DFT results

Formula	Space group	Theory	Unit-cell volume [Å³]	Number of formula units Z
Ag2InSbSe4	Cmme, #67	DFT (r2SCAN)	741.5	4